Computed values

r²SCAN+rVV10 gives Au4InSb3 in #187 a width of the photon-energy interval showing hyperbolic behaviour of 0.00 eV, a C* value in CIELAB colour space of 4, a lightness L* of 88, a CIELAB red–green component of -1, a CIE b* of 3 and a smallest principal plasma frequency ħω_p of 5.32 eV.
DFT (r2SCAN) gives AcHf2N3 in #164 a width of the photon-energy interval showing hyperbolic behaviour of 0.00 eV, a C* value in CIELAB colour space of 53, a lightness L* of 77, a CIELAB red–green component of 3, a CIE b* of 53 and a smallest principal plasma frequency ħω_p of 4.28 eV.